| Formula | Symmetry | System | Functional | Surface energy γ [J m-2] |
|---|---|---|---|---|
| Cd<sub>5</sub>SeTe<sub>4</sub>(010) surface | Imm2, orthorhombic | 11.3 Å film | GGA-PBEsol | 0.3 |